Calculated properties

1. MgSrBaTeO6 in F-43m, cubic: DFT (r2SCAN) energy above hull 11 meV/atom, cohesive energy 5.01 eV/atom, density 6.05 g/cm³, formation energy with spin-orbit coupling -2.517 eV/atom
2. CaCTeO5 in Pbca: DFT (r2SCAN) energy above hull 0.0 meV/atom, cohesive energy 5.20 eV/atom, density 4.20 g/cm³, formation energy with spin-orbit coupling -1.926 eV/atom; vs expt.: density = 4.171 g/cm³ (mroseite, X-ray density)
3. K4(O2)F6 in P-1: DFT (r2SCAN) energy above hull 72 meV/atom, cohesive energy 3.13 eV/atom, density 2.17 g/cm³
4. KO2F2 in C2/m, monoclinic: r2SCAN+rVV10 energy above hull 54 meV/atom, cohesive energy 2.91 eV/atom, density 2.27 g/cm³
5. hexagonal CdLiBO3: DFT (r2SCAN) energy above hull 0.0 meV/atom, cohesive energy 5.04 eV/atom, density 4.56 g/cm³; vs expt.: density = 4.5 g/cm³ (hexagonal, single crystal)
6. Cu2NdLaO4 in P-3m1, trigonal: DFT (r2SCAN) (remark: 4f levels left out) energy above hull 31 meV/atom, density 5.57 g/cm³
7. TmSrIO6 in P-31c, trigonal: DFT (r2SCAN) (remark: 4f levels left out) energy above hull 0.0 meV/atom, density 5.87 g/cm³, formation energy with spin-orbit coupling -2.110 eV/atom
8. PuCs2Cl4F2 in C2/m, monoclinic: r2SCAN+rVV10 energy above hull 38 meV/atom, cohesive energy 4.12 eV/atom, density 4.44 g/cm³, formation energy with spin-orbit coupling -2.776 eV/atom
9. ZrGeSe3S in Cmc2_1, orthorhombic: r2SCAN+rVV10 energy above hull 52 meV/atom, cohesive energy 4.48 eV/atom, density 4.99 g/cm³
10. LiPtRhO4 in Imma: DFT (r2SCAN) energy above hull 0.0 meV/atom, cohesive energy 4.58 eV/atom, density 7.72 g/cm³, formation energy with spin-orbit coupling -1.152 eV/atom
11. C9H13NO3S2 in Pmn2_1, orthorhombic: r2SCAN+rVV10 energy above hull 193 meV/atom, cohesive energy 4.52 eV/atom, density 1.60 g/cm³
12. Ba4N2ClF in R-3m, rhombohedral: r2SCAN+rVV10 energy above hull 2 meV/atom, cohesive energy 4.43 eV/atom, density 5.29 g/cm³
13. Cs3Li2NpBr9 in P-3m1: r2SCAN+rVV10 energy above hull 17 meV/atom, cohesive energy 3.47 eV/atom, density 4.56 g/cm³, formation energy with spin-orbit coupling -1.881 eV/atom
14. C13H16N2S in P-1: r2SCAN+rVV10 energy above hull 151 meV/atom, cohesive energy 4.75 eV/atom, density 1.29 g/cm³
15. C10H10N12O2Zn in P2_1/c, monoclinic: r2SCAN+rVV10 energy above hull 248 meV/atom, cohesive energy 4.81 eV/atom, density 1.93 g/cm³
16. AuRb2I5 in I4mm, tetragonal: r2SCAN+rVV10 energy above hull 25 meV/atom, cohesive energy 2.48 eV/atom, density 4.97 g/cm³, formation energy with spin-orbit coupling -0.876 eV/atom
17. VK2Cl4F in P4/mmm, tetragonal: r2SCAN+U+rVV10 energy above hull 0.0 meV/atom, density 2.41 g/cm³
18. Li2MnSiO7C in P2_1/m, monoclinic: r2SCAN+U energy above hull 73 meV/atom, density 2.88 g/cm³
19. LiPbUCl6 in P-31c: r2SCAN+U energy above hull 53 meV/atom, density 4.32 g/cm³
20. Cd2HgSeS2 in Cmc2_1, orthorhombic: r2SCAN+rVV10 energy above hull 29 meV/atom, cohesive energy 2.62 eV/atom, density 5.98 g/cm³, formation energy with spin-orbit coupling -0.582 eV/atom
21. NpFr3F7 in Cm, monoclinic: DFT (r2SCAN) energy above hull 0.0 meV/atom, density 6.10 g/cm³, formation energy with spin-orbit coupling -3.448 eV/atom
22. MoW2Se4S2 in P3m1, trigonal: r2SCAN+rVV10 energy above hull 21 meV/atom, cohesive energy 5.16 eV/atom, density 7.64 g/cm³, formation energy with spin-orbit coupling -0.724 eV/atom
23. RuYRa2O6 in Fm-3m, cubic: DFT (r2SCAN) energy above hull 0.0 meV/atom, cohesive energy 5.72 eV/atom, density 8.16 g/cm³, formation energy with spin-orbit coupling -2.680 eV/atom
24. PbLiRb2Cl5 in Cmc2_1, orthorhombic: r2SCAN+rVV10 energy above hull 22 meV/atom, cohesive energy 3.41 eV/atom, density 3.59 g/cm³, formation energy with spin-orbit coupling -1.937 eV/atom
25. PtPb2F8 in C2/m, monoclinic: DFT (r2SCAN) energy above hull 8 meV/atom, cohesive energy 3.81 eV/atom, density 7.08 g/cm³, formation energy with spin-orbit coupling -2.086 eV/atom
26. Li4Na2CsB7O14 in P-1, triclinic: DFT (r2SCAN) energy above hull 0.0 meV/atom, cohesive energy 5.81 eV/atom, density 2.76 g/cm³
27. Ga2ZnSe4 in P-42m, tetragonal: DFT (r2SCAN) energy above hull 9 meV/atom, cohesive energy 3.23 eV/atom, density 5.14 g/cm³; vs expt.: Ga2ZnSe4 (defect chalcopyrite (uncertain)): density = 5.21 g/cm³
28. La2H4S in R-3m: DFT (r2SCAN) energy above hull 0.0 meV/atom, cohesive energy 4.08 eV/atom, density 5.06 g/cm³
29. Ca2AgWO6 in P21/c: DFT (r2SCAN) energy above hull 77 meV/atom, cohesive energy 5.56 eV/atom, density 6.20 g/cm³, formation energy with spin-orbit coupling -2.353 eV/atom
30. triclinic Mo2Ag2O7: DFT (r2SCAN) energy above hull 0.0 meV/atom, cohesive energy 4.95 eV/atom, density 5.81 g/cm³
31. Tl2Rb3CsF6 in C2/m, monoclinic: DFT (r2SCAN) energy above hull 26 meV/atom, cohesive energy 3.54 eV/atom, density 5.50 g/cm³, formation energy with spin-orbit coupling -2.483 eV/atom
32. Ra3Te2Se in P-3m1, trigonal: r2SCAN+rVV10 energy above hull 10 meV/atom, cohesive energy 4.19 eV/atom, density 6.33 g/cm³, formation energy with spin-orbit coupling -2.067 eV/atom